With PBEsol+DMFT, we obtain for NbRu5 in P-62m a γel of 17.514 mJ/(mol K²).
Calculations on vanadium (V) in Im-3m (body-centred cubic before optimization) with PBEsol+DMFT yield a γel of 5.602 mJ/(mol K²). As measured, it has a Sommerfeld coefficient of 9.82 mJ/(mol K²).